DFT results

Compound & Symmetry & Functional & Result \\
\hline
Ba4 O1 Sb2 & #11 & r2SCAN+rVV10 & shear modulus 14.8 GPa; Young's modulus 36.9 GPa; Poisson ratio 0.24; density 5.10 g/cm³; hydrostatic bulk modulus 21.7 GPa; universal anisotropy index 2.1 \\
P4 Si2 Sr3 & #15 & r2SCAN+rVV10 & shear modulus 36.3 GPa; Young's modulus 89.0 GPa; Poisson ratio 0.22; density 3.29 g/cm³; hydrostatic bulk modulus 53.6 GPa; universal anisotropy index 0.47 \\
CaMo16O44 & R-3 & r2SCAN & shear modulus 30 GPa; Young's modulus 73 GPa \\
Al1 Ge3 W2 & #99 & r2SCAN & shear modulus 142 GPa; Young's modulus 341 GPa; Poisson ratio 0.20; density 11.3 g/cm³; hydrostatic bulk modulus 190 GPa; universal anisotropy index 0.70 \\